DFT results

Ta11MoSi24 [C2] by r2SCAN meta-GGA → unit-cell volume (Z = 2) 1031 Å³
In3CrNi2O6 [C2/m] by DFT (PBEsol) → volume of the conventional unit cell 292.1 Å³, number of atoms in the cell 24, volume per atom 12.17 Å³
rhombohedral Ga$_2$AlB$_2$As$_5$ [R3m, #160] by r²SCAN0+SOC → unit-cell volume (hexagonal axes, Z = 3) 563.6 Å³, volume per atom 18.79 Å³
C54-TiSi$_2$ by PET-MAD-S 1.6 (machine-learned potential) → cell volume (Z = 8) 332.5 Å³
monoclinic Sr$_2$Ge$_3$Se$_8$ [C2/m, #12] by r2SCAN meta-GGA → volume of the conventional unit cell 703.2 Å³, number of formula units Z 2
SiSn [Cm] by GFN1-xTB (tight binding) → volume of the conventional unit cell (20 atoms) 540.4 Å³
orthorhombic Ba$_3$SiCl$_2$ [Immm, #71] by PET-MAD-S 1.6 (machine-learned potential) → unit cell volume 439.6 Å³, number of atoms in the cell 12
cubic Lu$_4$NO$_3$ [Pm-3m, #221] by MACE-MPA-0 (machine-learned potential) → cell volume 103.1 Å³, number of atoms in the cell 8, volume per atom 12.89 Å³
tetragonal Hf$_2$Ag$_3$Au [P4mm, #99] by r2SCAN meta-GGA → volume of the conventional unit cell 110.3 Å³, number of atoms in the cell 6
orthorhombic Ga$_4$TiIr$_5$O$_{20}$ [Cmmm, #65] by r2SCAN meta-GGA → cell volume V 626.4 Å³, number of formula units Z 2, volume per atom 10.44 Å³
BeHg2Se2Te [P3m1] by HSE06 hybrid DFT → cell volume V 161.4 Å³, number of formula units Z 1
monoclinic CdSnZn$_2$O$_4$ [C2/m, #12] by SevenNet-l3i5 (machine-learned potential) → unit-cell volume 209.2 Å³, number of atoms in the cell 16
Mg3PuZr2N6 [C2/m] by r2SCAN meta-GGA → unit cell volume (24 atoms) 288.0 Å³
Sr3Be4N4Te [I4/mcm] by r2SCAN meta-GGA → unit-cell volume (Z = 4) 726.7 Å³
β-quartz SiO$_2$ by DFT (PBEsol) → unit cell volume (9 atoms) 124.5 Å³
trigonal Ca$_3$OTe$_2$ [P-3m1, #164] by M06-SX → unit cell volume 153.6 Å³, number of formula units Z 1
Fe2Pd3Pt3 [Fmmm] by GAM (remark: not the ground state) → conventional cell volume 487.1 Å³, number of formula units Z 4
tetragonal SrCu$_2$O$_2$ [I4$_1$/amd, #141] by r²SCANh → conventional cell volume (Z = 4) 291.0 Å³, volume per atom 14.55 Å³
hexagonal Ti$_6$PtSe$_2$ [P-62m, #189] by r2SCAN meta-GGA → cell volume V 146.6 Å³, number of atoms in the cell 9, volume per atom 16.29 Å³
tetragonal LaCu$_2$GeSi [I4mm, #107] by r²SCAN+rVV10 → volume of the unit cell 173.6 Å³, number of atoms in the cell 10
BaSrPt2Sn6 [Amm2] by MS-PBEl → volume of the conventional unit cell 531.6 Å³, number of atoms in the cell 20
orthorhombic Mn$_6$WCr [Amm2, #38] by MACE-MPA-0 (machine-learned potential) → unit-cell volume 192.3 Å³, number of formula units Z 2
monoclinic Au$_4$N$_3$F$_3$ [C2, #5] by PBE+D4 → unit cell volume 293.5 Å³, number of atoms in the cell 20
monoclinic WTi$_2$O$_6$ [C2, #5] by MACE-MPA-0 (machine-learned potential) (remark: doubtful: it relaxed to a cell whose proportions differ from the given one's by over 8%) → volume of the unit cell (Z = 2) 378.7 Å³